Calculated properties

crystal	space group	functional	remark	volume of the conventional unit cell [Å³]	number of atoms in the cell
W$_6$PtAl	Pm$\bar{3}$, no. 200	PBEsol	-	123.1	8
SrNiF$_4$	Cmc2$_1$, no. 36	PBEsol	not the ground state	317.6	24